DFT results

At the DFT (PBEsol) level, LaNbO4 (I41/a) shows a minimum optical phonon frequency ω_min at the Γ point (imaginary modes negative) of 78.80 cm-1, an average high-frequency dielectric constant of 4.768, a long-wavelength refractive index n∞ averaged over polarisation directions of 2.183 and a double refraction (ne − no) of -0.050. Experiment gives LaNbO4 (C2/c) a refractive index of 2.105 (at 589 nm, middle principal value).